Calculated properties

Q: What does vdW-DF2 give for BaAg4As2(001) (P42/mnm) (t_film = 10.7 Å)?
A: The N(E) within ~0.2 eV of E_F is 0.217 states/eV per atom.

Q: What does N12 give for In4GaSb3As2 (R3m)?
A: The N(E) within ~0.2 eV of E_F is 0.040 states/eV per atom.